Calculated properties

crystal & symmetry & theory & formation enthalpy [eV per atom] & experiment \\
\hline
ZrCo2P2 & I4/mmm & GGA-PBEsol & -1.05 & - \\
Cs4HgGa12Sb6P4 & I-43m & HSE06 & -0.35 & - \\
Cs2AgScBr6 & Fm-3m & SevenNet-l3i5 (machine-learned potential) & -1.61 & - \\
monoclinic B2S3 & P21/c & revPBE+D3 & -0.40 & formation enthalpy = -60.4 kcal/mol, or -0.524 eV/atom (298.15 K, crystalline) \\
NiIr3Ga3 & Cmmm & r²SCAN & -0.31 & - \\
RhTe2S6 & C2/m & r2SCAN+rVV10 & -0.12 & - \\
Au3Al2 & Pnma & r²SCAN & -0.36 & - \\
NbRhCo4 & F-43m & GGA-PBEsol & -0.16 & - \\
MgIn2Ga & I-4m2 & GGA-PBEsol & -0.05 & - \\
RbK2PaI8 & P2/m & r2SCAN+rVV10 & -1.31 & - \\
Mo2BC & Amm2 & WC & 0.01 & - \\
Rh6IrZn & C2/m & r²SCAN & -0.10 & - \\
VBO4 & I-4 & r²SCAN & -2.49 & - \\
AlMo4N5 & P3m1 & r²SCAN & -0.67 & - \\
TiMnSi4 & F222 & r²SCAN & -0.29 & - \\
HgCd3S4 & P-43m & r2SCAN+rVV10 & -0.64 & - \\